BaSiBi2 (P21) by r²SCAN -> conventional cell volume (80 atoms) 2766 Å³
Y-Rh-Ni-Al compound Y2RhNiAl (No. 44) by PET-OMat-S (machine-learned potential) -> conventional cell volume (10 atoms) 195.9 Å³
Mo3SI4 (No. 12) by r²SCAN -> unit cell volume 1128 Å³, number of atoms in the cell 32, volume per atom 35.25 Å³
fcc Au by GGA-PBEsol -> cell volume V 67.91 Å³, number of atoms in the cell 4, volume per atom 16.98 Å³
Fe-Zn-Sn compound Fe3Zn2Sn (No. 164) by GGA-PBEsol -> cell volume (6 atoms) 78.41 Å³
palladium mercury fluoride PdHgF6 (No. 148) by LDA+U -> unit cell volume (hexagonal axes, Z = 3) 300.4 Å³
SrN6 (No. 141) by r²SCAN -> volume of the unit cell (28 atoms) 437.9 Å³
W-Ga-Al compound WGaAl2 (No. 139) by LDA -> volume of the unit cell 116.5 Å³, number of formula units Z 2
lanthanum iridium iodide La2IrI2 (No. 166) by r²SCAN -> unit cell volume (hexagonal axes) 541.8 Å³, number of formula units Z 3
MgLaSiO4F (No. 15) by r²SCAN -> cell volume (32 atoms) 389.4 Å³
Re3CuZn4 (Im-3m) by GGA-PBEsol -> unit cell volume (Z = 2) 213.4 Å³
barium titanium vanadium oxide Ba2Ti3V2O9 (No. 123) by GGA-PBE -> conventional cell volume (16 atoms) 193.3 Å³
nickel molybdenum oxide NiMoO3 (No. 148) by r2SCAN+rVV10 -> cell volume V (hexagonal axes) 302.3 Å³, number of formula units Z 6, volume per atom 10.08 Å³
LiAlS2 (Pna21) by r²SCAN -> volume of the conventional unit cell 317.9 Å³, number of atoms in the cell 16
SiGe (No. 186) by HSE -> conventional cell volume 170.4 Å³, number of atoms in the cell 8
Mn2GeSe4 (No. 62) by r2SCAN+rVV10 -> cell volume 645.1 Å³, number of atoms in the cell 28, volume per atom 23.04 Å³
barium zinc phosphide BaZn2P2 (No. 139) by HSE -> unit cell volume 214.7 Å³, number of formula units Z 2
yttrium zinc ruthenium oxide Y2ZnRuO6 (No. 11) by r²SCAN -> volume of the unit cell 244.6 Å³, number of atoms in the cell 20
La-Ru-Sn compound La3Ru2Sn3 (No. 12) by r2SCAN+SOC -> cell volume V 417.3 Å³, number of formula units Z 2, volume per atom 26.08 Å³
GaAsHI (No. 156) by r2SCAN+rVV10 -> unit cell volume (Z = 1) 98.32 Å³
Zr2CN (No. 123) by r²SCAN -> cell volume V 50.26 Å³, number of formula units Z 1
Mg2C (Fm-3m) by r²SCAN -> volume of the unit cell 159.4 Å³, number of atoms in the cell 12
HfNa2TeO6 (No. 14) by r²SCAN -> unit-cell volume (20 atoms) 235.2 Å³, volume per atom 11.76 Å³
manganese copper telluride MnCuTe2 (No. 164) by GGA-PBE -> volume of the conventional unit cell 88.40 Å³, number of formula units Z 1